Within r²SCAN shifted to the HSE06 gap, monoclinic SrCaCuO3 in C2/m, monoclinic is found to have a computed offset of the absorption onset above the band gap of 0.35 eV, a lowest photon energy with direct absorption coefficient α_dir ≥ 10 μm⁻¹ of 3.53 eV, a coefficient of direct absorption for 589 nm light of 0.00 per μm and a theoretical maximum power conversion efficiency of a 0.5 μm thick solar cell from direct absorption of 1.1 %.
Within DFT-r2SCAN, orthorhombic ZrNiB4 in Pbam, orthorhombic is found to have a reflectivity (450 nm) of 39 %, a reflectivity (550 nm) of 44 %, a reflectivity (633 nm) of 47 % and a reflectivity (650 nm) of 47 %.